Calculated properties

| formula | symmetry | functional | result |
|---|---|---|---|
| La₃PtSe₂ | Immm | r2SCAN+rVV10 | E_hull 45 meV atom⁻¹; cohesive energy (E_coh) 5.92 eV atom⁻¹; density of states at the Fermi level 0.82 per eV per atom; band-structure Sommerfeld coefficient γ_band 11.64 mJ/(mol K²); density 7.50 g/cc; formation energy with SOC -1.878 eV atom⁻¹ |
| LaAuIn | Imm2 | r²SCAN | E_hull 18 meV atom⁻¹; cohesive energy (E_coh) 4.10 eV atom⁻¹; density of states at the Fermi level 0.44 per eV per atom; band-structure Sommerfeld coefficient γ_band 3.15 mJ/(mol K²); density 9.62 g/cc; formation energy with SOC -0.867 eV atom⁻¹ |
| Pt2RhAl | Cmmm | r²SCAN | E_hull 74 meV atom⁻¹; cohesive energy (E_coh) 5.71 eV atom⁻¹; density of states at the Fermi level 0.65 per eV per atom; band-structure Sommerfeld coefficient γ_band 6.16 mJ/(mol K²); density 15.01 g/cc; formation energy with SOC -0.596 eV atom⁻¹ |
| Ca2Cu4Al5 | Fmmm | r²SCAN | E_hull 84 meV atom⁻¹; cohesive energy (E_coh) 3.69 eV atom⁻¹; density of states at the Fermi level 0.28 per eV per atom; band-structure Sommerfeld coefficient γ_band 7.4 mJ/(mol K²); density 3.99 g/cc |
| CuPdSe₂ | Pmna | r²SCAN | E_hull 35 meV atom⁻¹; cohesive energy (E_coh) 3.52 eV atom⁻¹; density of states at the Fermi level 0.29 per eV per atom; band-structure Sommerfeld coefficient γ_band 2.76 mJ/(mol K²); density 6.36 g/cc |
| Y₂Au | Pnma | r²SCAN | E_hull 0.0 meV atom⁻¹; cohesive energy (E_coh) 4.60 eV atom⁻¹; density of states at the Fermi level 0.84 per eV per atom; band-structure Sommerfeld coefficient γ_band 5.94 mJ/(mol K²); density 7.85 g/cc; formation energy with SOC -0.747 eV atom⁻¹ |
| WMoCr14 | P4/mmm | r²SCAN | E_hull 69 meV atom⁻¹; cohesive energy (E_coh) 3.83 eV atom⁻¹; density of states at the Fermi level 0.15 per eV per atom; band-structure Sommerfeld coefficient γ_band 5.6 mJ/(mol K²); density 7.91 g/cc; formation energy with SOC 0.070 eV atom⁻¹ |
| Hf2Pd3 | Cmcm | r²SCAN | E_hull 0.0 meV atom⁻¹; cohesive energy (E_coh) 5.78 eV atom⁻¹; density of states at the Fermi level 0.45 per eV per atom; band-structure Sommerfeld coefficient γ_band 5.30 mJ/(mol K²); density 12.92 g/cc; formation energy with SOC -0.776 eV atom⁻¹ |
| Fe₃Au₂ | I4/mmm | r²SCAN | E_hull 29 meV atom⁻¹; cohesive energy (E_coh) 4.14 eV atom⁻¹; density of states at the Fermi level 0.44 per eV per atom; band-structure Sommerfeld coefficient γ_band 5.15 mJ/(mol K²); density 13.06 g/cc; formation energy with SOC 0.019 eV atom⁻¹ |
| Rb2Co3AcF12 | R-3 | r2SCAN+U | E_hull 54 meV atom⁻¹; density of states at the Fermi level 0.29 per eV per atom; band-structure Sommerfeld coefficient γ_band 12.4 mJ/(mol K²); density 4.79 g/cc; formation energy with SOC -2.949 eV atom⁻¹ |
| AsTe | P-3m1 | r2SCAN+rVV10 | E_hull 37 meV atom⁻¹; cohesive energy (E_coh) 2.75 eV atom⁻¹; density of states at the Fermi level 0.04 per eV per atom; band-structure Sommerfeld coefficient γ_band 0.20 mJ/(mol K²); density 6.29 g/cc; formation energy with SOC 0.034 eV atom⁻¹ |
| Sr₂Pd₃InSn₄ | P4̄m2 | r²SCAN | E_hull 26 meV atom⁻¹; cohesive energy (E_coh) 3.80 eV atom⁻¹; density of states at the Fermi level 0.41 per eV per atom; band-structure Sommerfeld coefficient γ_band 9.6 mJ/(mol K²); density 7.43 g/cc; formation energy with SOC -0.666 eV atom⁻¹ |